Computed values

LiVF6 (C2/m, no. 12) was studied in r2SCAN meta-GGA, where its energy above the hull (EAH) equals 0.0 meV per atom, its cohesive energy per atom equals 4.48 eV atom⁻¹ and its mass density equals 2.82 g/cc. MgV4O10 (P-1, no. 2) was studied in r²SCAN+U, where its Mg phonon band center equals 312 1/cm, its V phonon band center equals 361 1/cm and its O phonon band center equals 448 1/cm. YTe (P63/mmc) was studied in r²SCAN+rVV10, where its free-carrier plasma energy without interband screening equals 2.43 eV, its smallest eigenvalue of the unscreened plasma frequency tensor equals 2.01 eV, its first (lowest) plasmon energy equals 15.91 eV, its plasmonic figure of merit −ε′/ε″ at 633 nm equals 0.97, its absorptance averaged over the solar spectrum in the opaque limit equals 46 % and its T_vis of a 10 nm film equals 67 %. The Sb_Ge-Vac_O complex in tetragonal germanium(IV) oxide was studied in HSE06 hybrid DFT, where its M_tot (q = +3) equals 0 μ_B and its M_tot (q = +1) equals 0 μ_B. CaZn4O5 (I4/mmm) was studied in MACE-MPA-0 (machine-learned potential), where its volume per atom equals 11.1 Å3/atom. Cs2HBr (R3m, no. 160) was studied in r²SCAN + SOC, where its valence-band spin splitting Δv equals 12 meV and its conduction band spin-splitting energy equals 0.00 meV. Within r2SCAN meta-GGA, HfTiCo2Cu2Al2 (P-4m2, no. 115) is found to have a net magnetic moment μ of 0.00 μ_B/atom. Within HSE06 hybrid DFT, Zr2Se (P63/mmc) (+1% biaxial strain in the (11-20) plane) is found to have a lowest zone-centre optic mode frequency (negative when imaginary) of 84.88 1/cm. Within r2SCAN meta-GGA, Ga4AlAs5 (I-4, no. 82) (remark: without LO-TO splitting) is found to have a top zone-centre optical mode of 351 1/cm. Within MACE-MPA-0 (machine-learned potential), Sc5SeS4 (R-3m, no. 166) is found to have a modulus of rigidity (Hill average) of 54.46 GPa, a Young's modulus (Voigt–Reuss–Hill average) of 136.8 GPa, a C11 of 167.1 GPa, a C12 of 48.86 GPa, a C13 of 67.86 GPa and a C33 of 137.7 GPa. Within HSE06 hybrid DFT, W2AsTe4 (P-3m1, no. 164) is found to have a computed lowest direct bandgap of 1.37 eV. Within HSE06 + SOC, holes in CaAgInF6 (P42nm) is found to have a Seebeck coefficient α for a doping density of 1e+18/cm³ at 300 K of 807 μV K⁻¹, a Seebeck coefficient α for a doping density of 1e+19/cm³ at 300 K of 608 μV K⁻¹, a Seebeck coefficient α for a doping density of 1e+20/cm³ at 300 K of 409 μV K⁻¹ and a Seebeck coefficient α for a doping density of 1e+21/cm³ at 300 K of 205 μV K⁻¹.